First-principles data

Mg₂Cd₄S₄TeSe (Cm); DFT-PBEsol; volume of the conventional unit cell (Z = 2): 625.4 Å³; volume per atom: 26.06 Å³
Pd₅Pt₃GeSi₇ (Pm); DFT-PBEsol; cell volume (16 atoms): 237.5 Å³
TaNbGe (Fmmm); mBEEF; volume of the conventional unit cell (Z = 8): 394.8 Å³
LaPb₂ (I4₁/amd); DFT (r2SCAN); unit-cell volume (24 atoms): 747.4 Å³